## GdHf4Fe5 in P4/mmm, #123, double counting: fixed, bands: r2scan, kelvin: 600
r2SCAN+DMFT at 600 K with a fixed double counting results
magnetic-ion contribution to the states at the poorer edge of the DMFT gap (0 if there is no gap or a wide band sets it): 0.00 %

## Fe3Ga3Ge2 in P-1, #2
PBEsol+DMFT at 600 K with a fixed double counting results
magnetic-ion contribution to the states at the poorer edge of the DMFT gap (0 if there is no gap or a wide band sets it): 0.00 %
DMFT average long-lived local moment per Fe atom: 0.88 Bohr magnetons

## FePd6Ag in Fm-3m, double counting: fixed, bands: r2scan, kelvin: 600
r2SCAN+DMFT at 600 K with a fixed double counting results
magnetic-ion contribution to the states at the poorer edge of the DMFT gap (0 if there is no gap or a wide band sets it): 0.00 %
DMFT average long-lived local moment per Fe atom: 3.13 Bohr magnetons

## FeGa in Pm-3m, double counting: fixed, bands: r2scan, kelvin: 600
r2SCAN+DMFT at 600 K with a fixed double counting results
magnetic-ion contribution to the states at the poorer edge of the DMFT gap (0 if there is no gap or a wide band sets it): 0.00 %

## Ba3Sc2Cr2P2O5 in I4/mmm, double counting: following, bands: r2scan, kelvin: 600
r2SCAN+DMFT at 600 K results
magnetic-ion contribution to the states at the poorer edge of the DMFT gap (0 if there is no gap or a wide band sets it): 0.00 %

## YMn2GeC in Cmcm, #63
r2SCAN+DMFT at 600 K with a fixed double counting results
magnetic-ion contribution to the states at the poorer edge of the DMFT gap (0 if there is no gap or a wide band sets it): 0.00 %

## LaCoGa6 in P4/mmm, #123, double counting: fixed, bands: r2scan, kelvin: 600
r2SCAN+DMFT at 600 K with a fixed double counting results
magnetic-ion contribution to the states at the poorer edge of the DMFT gap (0 if there is no gap or a wide band sets it): 0.00 %

## Co2GeS4 in Pmn21, double counting: following, bands: pbesol, kelvin: 600
PBEsol+DMFT at 600 K results
magnetic-ion contribution to the states at the poorer edge of the DMFT gap (0 if there is no gap or a wide band sets it): 59 %

## santarosaite (CuB2O4), u: 8.4, double counting: following, bands: pbesol, kelvin: 600
PBEsol+DMFT at 600 K with U = 8.4 eV results
magnetic-ion contribution to the states at the poorer edge of the DMFT gap (0 if there is no gap or a wide band sets it): 43 %

## Mn2Ni3Ga in C2/m
r2SCAN+DMFT at 600 K with a fixed double counting results
magnetic-ion contribution to the states at the poorer edge of the DMFT gap (0 if there is no gap or a wide band sets it): 0.00 %
DMFT average long-lived local moment per Mn atom: 3.50 Bohr magnetons

## Mg6Sc7Ti5S24 in P-3m1, #164, double counting: fixed, bands: r2scan, kelvin: 600
r2SCAN+DMFT at 600 K with a fixed double counting results
magnetic-ion contribution to the states at the poorer edge of the DMFT gap (0 if there is no gap or a wide band sets it): 0.00 %

## TiVOsAl in F-43m, #216, double counting: fixed, kelvin: 600
r2SCAN+DMFT at 600 K with a fixed double counting results
magnetic-ion contribution to the states at the poorer edge of the DMFT gap (0 if there is no gap or a wide band sets it): 0.00 %

## BaV4Sb12 in Im-3, #204, j: 0.45, double counting: fixed, kelvin: 600
PBEsol+DMFT at 600 K with J = 0.45 eV and a fixed double counting results
magnetic-ion contribution to the states at the poorer edge of the DMFT gap (0 if there is no gap or a wide band sets it): 0.00 %

## CrVO4-III
r2SCAN+DMFT at 600 K results
magnetic-ion contribution to the states at the poorer edge of the DMFT gap (0 if there is no gap or a wide band sets it): 26 %

## V3FeCoPd2Zn in P4mm, #99, double counting: fixed, bands: pbesol, kelvin: 600
PBEsol+DMFT at 600 K with a fixed double counting results
magnetic-ion contribution to the states at the poorer edge of the DMFT gap (0 if there is no gap or a wide band sets it): 0.00 %

## LiCo2Ni8 in C2/m, #12
PBEsol+DMFT at 600 K with a fixed double counting results
magnetic-ion contribution to the states at the poorer edge of the DMFT gap (0 if there is no gap or a wide band sets it): 0.00 %
DMFT average long-lived local moment per Co atom: 1.12 Bohr magnetons